Calculations on the sodium gold antimonide Na2AuSb (space group Cmcm, No. 63) with PET-OMat-S (machine-learned potential) yield a cell volume V of 423.1 Å³ and a number of atoms in the cell of 16. Calculations on As3Cl3Mn2P2 (space group P31m, No. 157) with rev-vdW-DF2 yield a cell volume V of 210.9 Å³ and a number of formula units Z of 1. With PBE+D3(BJ), we obtain for Al3B5N8 (space group P3m1) a cell volume V (Z = 1) of 160.4 Å³ and a volume per atom of 10.02 Å³. Calculations on the rubidium cobalt iodide Rb2CoI5 (space group I4mm, No. 107) with r2SCAN+U+rVV10 yield a cell volume V (16 atoms) of 670.6 Å³. Calculations on the Fe-Ni-Al compound Fe4NiAl5 (space group P4/mmm, No. 123) with MACE-MPA-0 (machine-learned potential) yield a cell volume V of 117.2 Å³ and a number of formula units Z of 1. Calculations on the lanthanum iron germanide LaFe2Ge2 (space group I4/mmm, No. 139) with DFT (r2SCAN) yield a cell volume V (10 atoms) of 183.2 Å³ and a volume per atom of 18.32 Å³. With DFT (r2SCAN), we obtain for LiCaTl (space group Pnma) a cell volume V (Z = 4) of 307.7 Å³. Calculations on the aluminum gallium nitride Al2GaN3 (space group Immm, No. 71) with PET-OMat-S+D3(BJ) (machine-learned potential) yield a cell volume V (12 atoms) of 103.7 Å³. Calculations on the silver magnesium selenide AgMg3Se4 (space group I-42m, No. 121) with r2SCAN+rVV10 yield a cell volume V of 417.0 Å³, a number of formula units Z of 2 and a volume per atom of 26.06 Å³. Calculations on Cd5Se2Te3 (space group R3m, No. 160) with DFT (LDA) yield a cell volume V (hexagonal axes) of 906.6 Å³, a number of atoms in the cell of 30 and a volume per atom of 30.22 Å³. With DFT (r2SCAN), we obtain for SrCuAs2 (space group I4/mmm) a cell volume V (Z = 4) of 346.4 Å³ and a volume per atom of 21.65 Å³. With r2SCAN+D3(BJ), we obtain for BrN3O3Os (space group P6_3mc, No. 186) a cell volume V (16 atoms) of 300.0 Å³ and a volume per atom of 18.75 Å³. With r2SCAN+rVV10, we obtain for the lanthanum boride LaB (space group Cmcm, No. 63) a cell volume V of 177.2 Å³ and a number of atoms in the cell of 8. With PET-OMAD-S (machine-learned potential), we obtain for Pt2TaSi (space group Pmc21) a cell volume V of 122.6 Å³ and a number of atoms in the cell of 8. Calculations on the Ir-Ag-Cu-Al compound IrAgCuAl5 (space group P3m1, No. 156) with DFT-PBEsol yield a cell volume V of 124.3 Å³ and a number of atoms in the cell of 8. Calculations on the calcium magnesium fluoride CaMg2F6 (space group C2/m, No. 12) with r2SCAN0 yield a cell volume V of 231.5 Å³ and a number of formula units Z of 2. With PET-OMat-S (machine-learned potential), we obtain for the Ca-La-Ir-Ni compound CaLaIrNi (space group Amm2, No. 38) a cell volume V of 185.9 Å³ and a number of formula units Z of 2. With DFT (r2SCAN), we obtain for the La-Sr-Mg compound LaSrMg4 (space group F-43m, No. 216) a cell volume V (24 atoms) of 713.8 Å³. Calculations on orthorhombic Br2Ca with r2SCAN+rVV10 yield a cell volume V of 192.7 Å³ and a number of formula units Z of 2. Calculations on C32Si31Ti (space group P-43m, No. 215) with r2SCAN+rVV10 yield a cell volume V (Z = 1) of 665.0 Å³. Calculations on C54 TiSi2 (space group Fddd) with PET-OMat-S (machine-learned potential) yield a cell volume V of 339.4 Å³ and a number of atoms in the cell of 24. Calculations on the Er-Pt compound ErPt5 (space group P6/mmm, No. 191) with DFT-PBEsol yield a cell volume V of 106.2 Å³, a number of atoms in the cell of 6 and a volume per atom of 17.70 Å³. With PET-OMat-S+D3(BJ) (machine-learned potential), we obtain for chalcopyrite AsGa2P (space group I-42d, No. 122) a cell volume V of 343.9 Å³ and a number of atoms in the cell of 16. Calculations on half-Heusler GeHfPt with DFT (r2SCAN) yield a cell volume V of 231.2 Å³, a number of formula units Z of 4 and a volume per atom of 19.27 Å³.